First-principles data

manganese cobalt phosphide Mn3CoP2 [Pmc21] by r²SCAN → distance to the convex hull 17 meV per atom, cohesive energy (E_coh) 4.11 eV atom⁻¹, electronic density of states at the Fermi level N(EF) 0.10 per eV per atom, band-structure Sommerfeld coefficient γ_band 1.38 mJ/(mol K²), density 6.70 g/cm^3
intermetallic La2Pd3Cu2 [Cmcm] by r²SCAN → distance to the convex hull 58 meV per atom, cohesive energy (E_coh) 4.57 eV atom⁻¹, electronic density of states at the Fermi level N(EF) 0.41 per eV per atom, band-structure Sommerfeld coefficient γ_band 6.79 mJ/(mol K²), density 8.48 g/cm^3
ordered La4Sb2.5As0.5 [I-4] by r2SCAN+rVV10 → distance to the convex hull 18 meV per atom, cohesive energy (E_coh) 5.00 eV atom⁻¹, electronic density of states at the Fermi level N(EF) 1.11 per eV per atom, band-structure Sommerfeld coefficient γ_band 18.27 mJ/(mol K²), density 6.75 g/cm^3, DFT+SOC formation energy -1.367 eV atom⁻¹
HgInF [P4/nmm] by r²SCAN → distance to the convex hull 26 meV per atom, cohesive energy (E_coh) 2.48 eV atom⁻¹, electronic density of states at the Fermi level N(EF) 0.10 per eV per atom, band-structure Sommerfeld coefficient γ_band 0.69 mJ/(mol K²), density 8.52 g/cm^3, DFT+SOC formation energy -1.217 eV atom⁻¹
intermetallic CaZnGa [P63/mmc] by r²SCAN → distance to the convex hull 18 meV per atom, cohesive energy (E_coh) 2.60 eV atom⁻¹, electronic density of states at the Fermi level N(EF) 0.41 per eV per atom, band-structure Sommerfeld coefficient γ_band 2.88 mJ/(mol K²), density 4.59 g/cm^3
intermetallic Y2ScAl2 [P4/mbm] by r²SCAN → distance to the convex hull 25 meV per atom, cohesive energy (E_coh) 4.27 eV atom⁻¹, electronic density of states at the Fermi level N(EF) 0.80 per eV per atom, band-structure Sommerfeld coefficient γ_band 9.45 mJ/(mol K²), density 3.64 g/cm^3
zirconium cobalt germanide ZrCoGe2 [P4/nmm] by r²SCAN → distance to the convex hull 23 meV per atom, cohesive energy (E_coh) 5.05 eV atom⁻¹, electronic density of states at the Fermi level N(EF) 0.43 per eV per atom, band-structure Sommerfeld coefficient γ_band 4.04 mJ/(mol K²), density 7.59 g/cm^3
intermetallic CrPdAl2 [P4/mmm] by r²SCAN → distance to the convex hull 77 meV per atom, cohesive energy (E_coh) 4.19 eV atom⁻¹, electronic density of states at the Fermi level N(EF) 0.28 per eV per atom, band-structure Sommerfeld coefficient γ_band 2.68 mJ/(mol K²), density 6.14 g/cm^3
intermetallic BaPd2Bi [Pmmn] by r2SCAN+rVV10 → distance to the convex hull 19 meV per atom, cohesive energy (E_coh) 4.08 eV atom⁻¹, electronic density of states at the Fermi level N(EF) 0.45 per eV per atom, band-structure Sommerfeld coefficient γ_band 4.28 mJ/(mol K²), density 8.84 g/cm^3, DFT+SOC formation energy -0.637 eV atom⁻¹
LaNi2Sn2 [P4/nmm] by r²SCAN → distance to the convex hull 0.0 meV per atom, cohesive energy (E_coh) 4.53 eV atom⁻¹, electronic density of states at the Fermi level N(EF) 0.63 per eV per atom, band-structure Sommerfeld coefficient γ_band 7.45 mJ/(mol K²), density 8.07 g/cm^3, DFT+SOC formation energy -0.575 eV atom⁻¹
Y4Rh2Ga [R-3m] by r²SCAN → distance to the convex hull 85 meV per atom, cohesive energy (E_coh) 4.99 eV atom⁻¹, electronic density of states at the Fermi level N(EF) 0.56 per eV per atom, band-structure Sommerfeld coefficient γ_band 9.24 mJ/(mol K²), density 6.42 g/cm^3
ZrTa2W [P4/mmm] by r²SCAN → distance to the convex hull 120 meV per atom, cohesive energy (E_coh) 7.33 eV atom⁻¹, electronic density of states at the Fermi level N(EF) 1.34 per eV per atom, band-structure Sommerfeld coefficient γ_band 12.64 mJ/(mol K²), density 14.2 g/cm^3, DFT+SOC formation energy 0.060 eV atom⁻¹
hafnium arsenide Hf2As [Pnnm] by r²SCAN → distance to the convex hull 0.0 meV per atom, cohesive energy (E_coh) 6.10 eV atom⁻¹, electronic density of states at the Fermi level N(EF) 0.51 per eV per atom, band-structure Sommerfeld coefficient γ_band 3.57 mJ/(mol K²), density 12.23 g/cm^3, DFT+SOC formation energy -0.906 eV atom⁻¹
intermetallic ZrCo6Ga5 [Cmmm] by r²SCAN → distance to the convex hull 37 meV per atom, cohesive energy (E_coh) 4.26 eV atom⁻¹, electronic density of states at the Fermi level N(EF) 0.29 per eV per atom, band-structure Sommerfeld coefficient γ_band 8.3 mJ/(mol K²), density 8.82 g/cm^3
palladium bismuth telluride Pd3BiTe [P2/m] by r²SCAN → distance to the convex hull 91 meV per atom, cohesive energy (E_coh) 3.62 eV atom⁻¹, electronic density of states at the Fermi level N(EF) 0.58 per eV per atom, band-structure Sommerfeld coefficient γ_band 6.90 mJ/(mol K²), density 9.98 g/cm^3, DFT+SOC formation energy -0.218 eV atom⁻¹
CoNb2Se4S2 [C2/m] by r2SCAN+rVV10 → distance to the convex hull 76 meV per atom, cohesive energy (E_coh) 4.75 eV atom⁻¹, electronic density of states at the Fermi level N(EF) 0.11 per eV per atom, band-structure Sommerfeld coefficient γ_band 2.43 mJ/(mol K²), density 5.57 g/cm^3
intermetallic Pd4CuZn3 [I4/mmm] by r²SCAN → distance to the convex hull 4 meV per atom, cohesive energy (E_coh) 3.59 eV atom⁻¹, electronic density of states at the Fermi level N(EF) 0.31 per eV per atom, band-structure Sommerfeld coefficient γ_band 5.76 mJ/(mol K²), density 10.38 g/cm^3
lanthanum uranium zirconium nitride La3UZr2N6 [C2/m] by r²SCAN → distance to the convex hull 0.0 meV per atom, cohesive energy (E_coh) 6.51 eV atom⁻¹, electronic density of states at the Fermi level N(EF) 0.31 per eV per atom, band-structure Sommerfeld coefficient γ_band 8.9 mJ/(mol K²), density 8.46 g/cm^3, DFT+SOC formation energy -1.743 eV atom⁻¹
potassium americium bromide KAm2Br6 [P-31m] by r2SCAN+rVV10 → distance to the convex hull 32 meV per atom, cohesive energy (E_coh) 3.66 eV atom⁻¹, electronic density of states at the Fermi level N(EF) 0.57 per eV per atom, band-structure Sommerfeld coefficient γ_band 11.97 mJ/(mol K²), density 4.97 g/cm^3, DFT+SOC formation energy -1.973 eV atom⁻¹
nickel titanium nitride NiTi6N3 [P21/m] by r²SCAN → distance to the convex hull 72 meV per atom, cohesive energy (E_coh) 6.01 eV atom⁻¹, electronic density of states at the Fermi level N(EF) 0.51 per eV per atom, band-structure Sommerfeld coefficient γ_band 12.0 mJ/(mol K²), density 5.36 g/cm^3
yttrium niobium boride Y2NbB6 [P6/mmm] by r²SCAN → distance to the convex hull 19 meV per atom, cohesive energy (E_coh) 6.48 eV atom⁻¹, electronic density of states at the Fermi level N(EF) 0.21 per eV per atom, band-structure Sommerfeld coefficient γ_band 4.41 mJ/(mol K²), density 5.64 g/cm^3
barium tin germanide Ba2Sn3Ge2 [C2/m] by r²SCAN → distance to the convex hull 82 meV per atom, cohesive energy (E_coh) 3.59 eV atom⁻¹, electronic density of states at the Fermi level N(EF) 0.30 per eV per atom, band-structure Sommerfeld coefficient γ_band 4.97 mJ/(mol K²), density 5.83 g/cm^3, DFT+SOC formation energy -0.501 eV atom⁻¹
MgNi3P2 [C2/m] by r²SCAN → distance to the convex hull 0.0 meV per atom, cohesive energy (E_coh) 4.35 eV atom⁻¹, electronic density of states at the Fermi level N(EF) 0.43 per eV per atom, band-structure Sommerfeld coefficient γ_band 6.06 mJ/(mol K²), density 5.83 g/cm^3
intermetallic La2YMg9 [R-3m] by r²SCAN → distance to the convex hull 59 meV per atom, cohesive energy (E_coh) 2.36 eV atom⁻¹, electronic density of states at the Fermi level N(EF) 0.75 per eV per atom, band-structure Sommerfeld coefficient γ_band 21.4 mJ/(mol K²), density 3.03 g/cm^3
ruthenium antimonide RuSb [Pnma] by r²SCAN → distance to the convex hull 65 meV per atom, cohesive energy (E_coh) 4.57 eV atom⁻¹, electronic density of states at the Fermi level N(EF) 0.94 per eV per atom, band-structure Sommerfeld coefficient γ_band 4.42 mJ/(mol K²), density 10 g/cm^3, DFT+SOC formation energy -0.143 eV atom⁻¹
CeRuSiH [P4/nmm] by r²SCAN → distance to the convex hull 15 meV per atom, cohesive energy (E_coh) 5.15 eV atom⁻¹, electronic density of states at the Fermi level N(EF) 0.50 per eV per atom, band-structure Sommerfeld coefficient γ_band 4.68 mJ/(mol K²), density 6.93 g/cm^3; vs experimental value: Sommerfeld coefficient 26 mJ/(mol K²)
ZrNbRu2 [P4/mmm] by r²SCAN → distance to the convex hull 56 meV per atom, cohesive energy (E_coh) 6.64 eV atom⁻¹, electronic density of states at the Fermi level N(EF) 0.73 per eV per atom, band-structure Sommerfeld coefficient γ_band 6.88 mJ/(mol K²), density 9.71 g/cm^3
intermetallic ZrTiCu [I4mm] by r²SCAN → distance to the convex hull 16 meV per atom, cohesive energy (E_coh) 4.86 eV atom⁻¹, electronic density of states at the Fermi level N(EF) 0.49 per eV per atom, band-structure Sommerfeld coefficient γ_band 3.48 mJ/(mol K²), density 6.52 g/cm^3
intermetallic La2MgNi [P4/mmm] by r²SCAN → distance to the convex hull 63 meV per atom, cohesive energy (E_coh) 3.70 eV atom⁻¹, electronic density of states at the Fermi level N(EF) 0.74 per eV per atom, band-structure Sommerfeld coefficient γ_band 7.00 mJ/(mol K²), density 5.58 g/cm^3
Hg3RuF6 [P-31m] by r²SCAN → distance to the convex hull 39 meV per atom, cohesive energy (E_coh) 2.81 eV atom⁻¹, electronic density of states at the Fermi level N(EF) 0.18 per eV per atom, band-structure Sommerfeld coefficient γ_band 4.2 mJ/(mol K²), density 8.26 g/cm^3, DFT+SOC formation energy -1.516 eV atom⁻¹
intermetallic Sc6Ag5Au [Cmmm] by r²SCAN → distance to the convex hull 12 meV per atom, cohesive energy (E_coh) 3.87 eV atom⁻¹, electronic density of states at the Fermi level N(EF) 0.68 per eV per atom, band-structure Sommerfeld coefficient γ_band 19.1 mJ/(mol K²), density 7.03 g/cm^3, DFT+SOC formation energy -0.382 eV atom⁻¹
intermetallic Ta4Nb4Tc [I4/mmm] by r²SCAN → distance to the convex hull 10 meV per atom, cohesive energy (E_coh) 7.23 eV atom⁻¹, electronic density of states at the Fermi level N(EF) 1.08 per eV per atom, band-structure Sommerfeld coefficient γ_band 22.95 mJ/(mol K²), density 12.59 g/cm^3, DFT+SOC formation energy -0.146 eV atom⁻¹